{"compound": "Ag2CuPS4", "space_group": "I-4", "system": "(001) surface, ending in Cu (out of AgCu) over 2 S, from the bulk band edges", "method": "hybrid DFT (HSE06)", "surface EA [eV]": 3.50}
{"compound": "Hf5Sn3 intermetallic", "space_group": "No. 193", "system": "substitutional niobium impurity at the hafnium site (8-fold site), substituted fraction x = 1/20", "method": "DFT (r2SCAN)", "D(E) averaged from about 0.4 eV below to about 0.4 eV above EF [states/eV per atom]": 0.553}
{"compound": "CaMg5Cl12", "space_group": "C2/m", "method": "r²SCAN+rVV10", "V/N [Å³/atom]": 23.0}
{"compound": "TiMnGe (titanium manganese germanide)", "space_group": "No. 189", "system": "double counting: fixed, bands: r2scan, kelvin: 600", "method": "r²SCAN+DMFT at 600 K with a fixed double counting", "remark": "with mostly assumed scattering", "paramagnetic DMFT electronic thermal conductivity at 600 K [W/m-K]": 7.3}